First-principles data

We ran HSE06 on YGaN2 [Pna21] and found that its unit-cell volume is 228.3 Å³ and its number of atoms in the cell is 16.

We ran r²SCAN on Ti15ReN8 [Imm2] and found that its unit-cell volume (Z = 2) is 584.6 Å³ and its volume per atom is 12.18 Å³.

We ran PBEsol on CaTiN₂O₈ [C2/m] and found that its unit-cell volume (Z = 2) is 257.9 Å³.

We ran r²SCAN on TaNbIrPt [Pmmm] and found that its unit-cell volume is 63.80 Å³ and its number of formula units Z is 1.

When SrAuInO₄ [Pnna] is calculated with r²SCAN, the unit-cell volume (Z = 4) is 413.6 Å³.

When Li(NH₃)Br [P2₁/m] is calculated with r2SCAN+rVV10, the unit-cell volume is 149.2 Å³ and the number of atoms in the cell is 12.

We ran PBEsol on Al (aluminum) and found that its unit-cell volume (4 atoms) is 64.73 Å³.

We ran HSE06 on Pt4AuCuSn2 [Amm2] and found that its unit-cell volume (16 atoms) is 261.8 Å³.

When SnPb₂SiGe₄ [Amm2] is calculated with LDA, the unit-cell volume is 422.1 Å³ and the number of formula units Z is 2.

We ran PET-OMAD-S (machine-learned potential) on BaMgAl2Si [Imm2] and found that its unit-cell volume (Z = 2) is 230.5 Å³.

We ran rMS-RPBEl on In₃Al₃N₂As₄ [P3m1] and found that its unit-cell volume is 256.3 Å³ and its number of formula units Z is 1.

We ran r2SCAN-L on cotunnite (PbCl2) [Pnma] and found that its unit-cell volume (Z = 4) is 319.7 Å³.

We ran r²SCAN on MgAuGaSe₃ [Cm] and found that its unit-cell volume (Z = 2) is 302.3 Å³.

We ran PBEsol on Sr2MgPd4Sb3 [P-4m2] and found that its unit-cell volume (10 atoms) is 222.5 Å³.

When YTiNbO6 [P21/c] is calculated with r²SCAN, the unit-cell volume (Z = 4) is 422.6 Å³.

We ran PBE on Fe₂CuNi₅ [Pmmm] and found that its unit-cell volume (8 atoms) is 90.24 Å³.